P4Pr3Rb3S16 [P-1], Zr on the Pr site, site multiplicity 2, Wyckoff letter i, coordinates 0.27, 0.98, 0.53 | DD-RSH-CAM (remark: 4f levels left out) | (+/0) CTL above the VBM 2.58 eV | (+/0) CTL below the CBM 1.56 eV | (0/-) CTL above the VBM 3.96 eV
A-La2O3, Sr on the La site complexed with Sr on the La site | r²SCAN (remark: the host may rearrange around Sr_La–Sr_La(0)) | (0/2-) CTL above the VBM 0.38 eV
monoclinic O2Zr [P21/c], Si on the Zr site complexed with Ti on the Zr site | PBE0 (remark: some electrons of Si_Zr–Ti_Zr(-2) may be the host's own; some electrons of Si_Zr–Ti_Zr(-3) may be the host's own) | (2-/3-) CTL above the VBM 5.46 eV
ordered Hf0.5Ti0.5O2 [P2/c], Al on the Hf site | r2SCAN with HSE06 band edges (remark: further charges may be stable) | (0/-) CTL above the VBM 0.88 eV | (0/-) CTL below the CBM 3.95 eV
Ag2CdSiTeSe3 [Cm], Se vacancy, site 2a at 0.85 0 0.7 | DD-RSH-CAM | (2+/0) CTL above the VBM 0.36 eV | (2+/0) CTL below the CBM 1.15 eV | (0/-) CTL above the VBM 1.15 eV | (0/-) CTL below the CBM 0.37 eV
CdInAsS [R3m], F on S's site | r2SCAN+rVV10 with HSE06 band edges (remark: further charges may be stable) | (+/-) CTL above the VBM 0.88 eV | (+/-) CTL below the CBM 0.04 eV
Li4O5U [I4/m], F on the O site, Wyckoff position 8h (0.09, 0.71, 0) | HSE | (+/0) CTL above the VBM 2.42 eV | (+/0) CTL below the CBM 1.62 eV
P2Te2O9 [Cc], O vacancy, site 4a at 0.07 0.09 0.17 | DD-RSH-CAM | (2+/0) CTL above the VBM 4.02 eV | (2+/0) CTL below the CBM 2.49 eV | (0/-) CTL above the VBM 4.81 eV | (0/-) CTL below the CBM 1.70 eV | (-/2-) CTL above the VBM 5.00 eV | (-/2-) CTL below the CBM 1.51 eV